formula & symmetry & method & result \\
\hline
Al$_3$RhSr$_2$ & P6$_3$/mmc, #194 & r2SCAN meta-GGA & unscreened free-carrier plasma energy ħω_p 3.52 eV; minimum principal-axis bare plasma energy ħω_p,min 2.78 eV; energy of the lowest plasmon mode 12.77 eV; α$_s$ (opaque sample) 46 %; visible light transmission (VLT) through a 10 nm film 25 %; hyperbolic bandwidth 0.00 eV \\
PtPd$_3$Y$_2$Si$_4$ & P-4m2, #115 & r2SCAN meta-GGA & unscreened free-carrier plasma energy ħω_p 4.96 eV; minimum principal-axis bare plasma energy ħω_p,min 4.05 eV; energy of the lowest plasmon mode 17.62 eV; quasi-static Q$_{LSPR}$ (−ε$_1$/ε$_2$) at 633 nm 0.14; α$_s$ (opaque sample) 42 %; visible light transmission (VLT) through a 10 nm film 35 % \\
Ag$_4$La & I4/mmm, #139 & r2SCAN meta-GGA & unscreened free-carrier plasma energy ħω_p 4.84 eV; minimum principal-axis bare plasma energy ħω_p,min 4.39 eV; energy of the lowest plasmon mode 9.46 eV; quasi-static Q$_{LSPR}$ (−ε$_1$/ε$_2$) at 633 nm 1.2; α$_s$ (opaque sample) 35 %; visible light transmission (VLT) through a 10 nm film 45 % \\
In$_2$Ag$_3$MgY$_3$ & Amm2, #38 & r2SCAN meta-GGA & unscreened free-carrier plasma energy ħω_p 3.71 eV; minimum principal-axis bare plasma energy ħω_p,min 2.76 eV; energy of the lowest plasmon mode 11.83 eV; quasi-static Q$_{LSPR}$ (−ε$_1$/ε$_2$) at 633 nm 0.27; α$_s$ (opaque sample) 41 %; visible light transmission (VLT) through a 10 nm film 28 % \\
AuNiO$_2$ & P6$_3$/mmc, #194 & r2SCAN+U & unscreened free-carrier plasma energy ħω_p 4.20 eV; minimum principal-axis bare plasma energy ħω_p,min 3.58 eV; energy of the lowest plasmon mode 7.42 eV; α$_s$ (opaque sample) 55 %; visible light transmission (VLT) through a 10 nm film 73 %; hyperbolic bandwidth 0.00 eV \\
Mg4Pt3Ag & R-3m & r2SCAN meta-GGA & unscreened free-carrier plasma energy ħω_p 6.74 eV; minimum principal-axis bare plasma energy ħω_p,min 6.65 eV; energy of the lowest plasmon mode 14.86 eV; quasi-static Q$_{LSPR}$ (−ε$_1$/ε$_2$) at 633 nm 0.89; α$_s$ (opaque sample) 23 %; visible light transmission (VLT) through a 10 nm film 28 % \\
La5RhSn2 & Pbam & r2SCAN meta-GGA & unscreened free-carrier plasma energy ħω_p 1.85 eV; minimum principal-axis bare plasma energy ħω_p,min 1.48 eV; energy of the lowest plasmon mode 11.85 eV; α$_s$ (opaque sample) 49 %; visible light transmission (VLT) through a 10 nm film 30 %; hyperbolic bandwidth 0.00 eV \\
IrAcSbO & P4/nmm, #129 & r2SCAN meta-GGA & unscreened free-carrier plasma energy ħω_p 3.02 eV; minimum principal-axis bare plasma energy ħω_p,min 0.83 eV; energy of the lowest plasmon mode 12.15 eV; interband absorption onset energy 0.37 eV; α$_s$ (opaque sample) 63 %; visible light transmission (VLT) through a 10 nm film 41 % \\